DFT results

Crystal, Symmetry, Case, Functional, Result
Cd3 S3 Sn2 Te2, #160, -, AM05, DOS near E_F (about ±0.2 eV) 0.098 states/eV per atom
Co1 Rh1 Sc2, #123, -, r²SCAN, ε_2^inter(0.5 eV) 70; ε_2^inter(0.75 eV) 54; ε_2^inter(1 eV) 34; ε_2^inter(1.25 eV) 21; ε_2^inter(1.5 eV) 20; ε_2^inter(2 eV) 15
L10 platinum manganese, -, -, r²SCAN, Mn-projected mean phonon frequency 200 1/cm; Pt-projected mean phonon frequency 114 1/cm
CoPd7, I4/mmm, -, r²SCAN + spin-orbit coupling, Co orbital magnetic moment (spin quantization axis along c) 0.092 Bohr magnetons; orbital magnetic moment of cobalt with spins along the a axis 0.084 Bohr magnetons
Cr2 Na3 Pa1 Se6, #12, -, HSE06, calculated bandgap 0.61 eV
Ba2 Cl1 F7 Zn2, #11, hole transport, r²SCAN + spin-orbit coupling, Seebeck coefficient α for a doping density of 1e+18/cm³ at 300 K 747 μV K⁻¹; Seebeck coefficient α for a doping density of 1e+19/cm³ at 300 K 548 μV K⁻¹; Seebeck coefficient α for a doping density of 1e+20/cm³ at 300 K 350 μV K⁻¹; Seebeck coefficient α for a doping density of 1e+21/cm³ at 300 K 159 μV K⁻¹
CsCl-type CsBr, Pm-3m, electrons, r²SCAN + spin-orbit coupling, (S²σ/τ)_max at T = 300 K 9.8 ×10¹⁰ W/(m K² s); (S²σ/τ)_max at T = 600 K 27 ×10¹⁰ W/(m K² s); (S²σ/τ)_max at T = 900 K 51 ×10¹⁰ W/(m K² s)
Ge2 Na6 S7, #15, conduction-band electrons, r²SCAN + spin-orbit coupling, Seebeck coefficient α for a doping density of 1e+18/cm³ at 600 K -481 μV K⁻¹; Seebeck coefficient α for a doping density of 1e+19/cm³ at 600 K -285 μV K⁻¹; Seebeck coefficient α for a doping density of 1e+20/cm³ at 600 K -111 μV K⁻¹